DFT-r2SCAN predicts that ruthenium-99 Mössbauer spectra of Zr2NbRu5B2 (space group P4/mbm, no. 127) has a mean isomer shift against Ru metal of -0.13 mm/s. DFT-r2SCAN predicts that Y2Ru5AlSi2 (space group P4/mbm, no. 127) has an energy of formation of -0.69 eV per atom. r²SCAN+rVV10 predicts that CsPu2Cl7 (space group Cmmm, no. 65) has a net moment of 0.00 μB per atom. r²SCAN+rVV10 predicts that Y4S3 (space group R-3m, no. 166) has an absorption of a small sphere in water (400 to 700 nm) of 48 μm²/μm³ and an absorption of a small sphere in water (700 to 1350 nm) of 4.8 μm²/μm³.